Simulation summary

orthorhombic NiPt2Co2Fe11 in Pmm2, orthorhombic, neutral Ni(Pt) (next to 2 Co, 10 Fe and 2 Ni), 32-atom cell by DFT (r2SCAN) -> D(E) averaged from about 0.4 eV below to about 0.4 eV above EF 0.643 states/eV per atom, spin polarization P close to the Fermi level -57.29 %, total spin moment ms of the cell 75.97 μB, largest atomic spin magnetic moment 3.151 μB
rhombohedral CrMgO3 in R-3, rhombohedral, Bi(Cr), 1 in 8 by SOGGA11 -> D(E) averaged from about 0.4 eV below to about 0.4 eV above EF 0.433 states/eV per atom, spin polarization P close to the Fermi level 99.86 %, total spin moment ms of the cell 15 μB, largest atomic spin magnetic moment 2.343 μB